First-principles data

zirconium titanate (ZrTiO4) (P2/c, No. 13), Ti_i defect by HSE06 (remark: further charges may be stable) → transition level ε(4+/3+) measured from the VBM 3.20 eV, transition level ε(4+/3+) measured down from the CBM 1.55 eV, transition level ε(3+/2+) measured from the VBM 3.45 eV, transition level ε(3+/2+) measured down from the CBM 1.29 eV, transition level ε(2+/1+) measured from the VBM 3.97 eV, transition level ε(2+/1+) measured down from the CBM 0.77 eV